First-principles data

1. Co7Cu (Fm-3m): LDA (remark: another spin order may be lower) total spin moment 10.82 μB per formula unit
2. BaCoIrO6 (P312, #149): r2SCAN+U total spin moment 0.00 μB per formula unit